DFT results

crystal, symmetry, functional, unit-cell volume (20 atoms) [Å³]
AlBa2GaSn2Zn4, "Amm2, #38", PET-MAD-S 1.6 (machine-learned potential), 477.7